Simulation summary

We ran PBE on Ge1 O6 Si2 in C222 (remark: doubtful) and found that its hole mass (harmonic mean over directions) is 2.853 m_e.

When zincblende SiGe (at 1 GPa) is calculated with mBJ, the hole mass (harmonic mean over directions) is 0.192 m_e.

We ran PBE on Ge1 Hf1 Ni1 in F-43m (-3.6% biaxial strain in the (001) plane, other dimensions held) and found that its hole mass (harmonic mean over directions) is 0.514 m_e, its energy relative to the unstrained cell is 49.46 meV/atom and its mean in-plane stress, positive in tension is -15.01 GPa.

Measurements on LiNbO3 (R3c) find a shear modulus of 66.86 GPa (trigonal, single crystal, 298 K, Hill average of single-crystal constants, adiabatic, ultrasonic pulse), a Young's modulus of 170 GPa, a C11 of 203 GPa (trigonal, 298 K) and a C12 of 53 GPa (single crystal, constant field). When trigonal LiNbO3 is calculated with PBEsol, the hole mass (harmonic mean over directions) is 1.854 m_e, the shear modulus (Hill average) is 67.20 GPa, the Young's modulus (Hill average) is 169.0 GPa, the elastic constant C11 is 202.4 GPa and the elastic constant C12 is 61.28 GPa.

When Al1 As6 In5 in P-4m2 (at 6 GPa) is calculated with PBEsol, the hole mass (harmonic mean over directions) is 0.070 m_e.

When Ge3 N8 Si3 in C2 (-1% uniaxial strain along [100]) is calculated with PBE (remark: doubtful), the hole mass (harmonic mean over directions) is 1.401 m_e.

We ran PBEsol on MgCd3O4 in Amm2 (remark: doubtful: the gap is so narrow that the bands may be inverted) and found that its hole mass (harmonic mean over directions) is 0.239 m_e.

We ran r2SCAN on GaB2N2P in I-4m2 (+3.6% biaxial strain in the (001) plane, other dimensions held) and found that its hole mass (harmonic mean over directions) is 0.363 m_e, its energy relative to the unstrained cell is 35.24 meV/atom and its mean in-plane stress, positive in tension is 15.35 GPa.